{"compound": "SrFeRhGe₂", "space_group": "I4̄m2", "method": "r2SCAN", "ρλ along the worst axis [×10⁻¹⁶ Ω m²]": 55.5}
{"compound": "trilithium arsenide (Li₃As)", "space_group": "P6₃/mmc", "system": "p-type carriers", "method": "r2SCAN+SOC", "remark": "The undoped crystal's own electrons and holes change the coefficient by 10 μV/K or more up to 10¹⁸ per cm³ at 900 K, and the second set's often at heavier doping and lower temperature too. Those values hang on the gap, and on giving electrons and holes the same relaxation time. r2SCAN usually makes a gap too narrow. HSE06 gives these bands a gap of 1.08 eV", "absolute Seebeck coefficient S(T = 600 K) at doping level N = 1e+18 cm⁻³ [μV/K]": 590, "absolute Seebeck coefficient S(T = 600 K) at doping level N = 1e+19 cm⁻³ [μV/K]": 394, "absolute Seebeck coefficient S(T = 600 K) at doping level N = 1e+20 cm⁻³ [μV/K]": 218, "absolute Seebeck coefficient S(T = 600 K) at doping level N = 1e+21 cm⁻³ [μV/K]": 91}
{"compound": "o-LuFeO₃", "method": "r2SCAN+U", "energy above the hull (EAH) [meV per atom]": 0.0, "ρ [g/cm³]": 8.44, "measured": "density 8.46 g/cm³ (single crystal, X-ray density, X-ray diffraction)"}
{"compound": "Ac₃Al₂CrO₉", "space_group": "P3̄m1", "method": "HSE06", "computed smallest direct band-gap energy Eg,dir [eV]": 5.05, "computed band gap including spin-orbit coupling [eV]": 4.83}
{"compound": "ordered Ge₀.₅Si₀.₅As₀.₅P₀.₅", "space_group": "P3m1", "system": "at T = 300 K", "method": "r2SCAN+rVV10", "cubic anharmonicity of the forces at classical thermal amplitudes as a percentage of the harmonic term": 15, "100 × τ_4ph⁻¹/τ_total⁻¹ for heat-carrying modes": 8, "off-diagonal contribution to lattice thermal conductivity in percent": 0.00}
{"compound": "NiAs-type magnesium telluride", "system": "+3% isotropic strain within the (112̄0) plane", "method": "AM05", "minimum optical phonon frequency ω_min at the Γ point (imaginary modes negative) [1/cm]": 84.21, "relative permittivity εr (electronic contribution, averaged over directions)": 9.090, "direction-averaged n(0)": 3.015}
{"compound": "RaGaSiH", "space_group": "P3m1", "method": "r2SCAN", "fixed-lattice el-ph contribution to dE_g/dT at 300 K [meV/K]": -0.27, "constant-volume zero-point band-gap renormalisation [meV]": -61, "fixed-lattice el-ph ΔEg(300 K) including ZPR [meV]": -116}
{"compound": "CsScMnBr6", "space_group": "P312", "system": "(11-20) surface, 13.6 Å film", "method": "optB88-vdW", "surface electron affinity (EA) [eV]": 3.94}
{"compound": "Zn₅HgTe₆", "space_group": "P1", "method": "r2SCANh", "computed energy band gap [eV]": 0.98}
{"compound": "CdAl₄As₄Se", "space_group": "R3m", "method": "r2SCAN", "maximum phonon wavenumber [1/cm]": 399, "highest LO phonon frequency at Γ [1/cm]": 398, "average phonon frequency [1/cm]": 216, "first-moment Debye temperature [K]": 414, "widest phononic band gap [1/cm]": 92, "vibrational energy at 0 K [meV per atom]": 40.1}
{"compound": "SrIr₂Ge₂", "space_group": "I4/mmm", "method": "r2SCAN", "total DOS at the Fermi energy calculated with SOC [per eV per atom]": 0.24}
{"compound": "Tl₂PbMo₂O₈", "space_group": "R3̄m", "system": "p-type carriers", "method": "r2SCAN+SOC", "maximum power factor divided by relaxation time at 300 K [×10¹⁰ W/(m K² s)]": 26, "maximum power factor divided by relaxation time at 600 K [×10¹⁰ W/(m K² s)]": 33, "maximum power factor divided by relaxation time at 900 K [×10¹⁰ W/(m K² s)]": 37}